DFT results

## K6IrCrF12 in #166
GGA-PBE results
unit-cell volume (hexagonal axes, 60 atoms): 1075 Å³

## AgAlO2 in P63/mmc
r²SCAN results
unit cell volume: 88.08 Å³
number of formula units Z: 2

## In2Cu2Hf2Se5S in #6
GGA-PBEsol results
volume of the unit cell: 273.3 Å³
number of formula units Z: 1
volume per atom: 22.77 Å³

## GdPdBi in #131
PET-OMat-S (machine-learned potential) results
cell volume: 163.7 Å³
number of formula units Z: 2
volume per atom: 27.29 Å³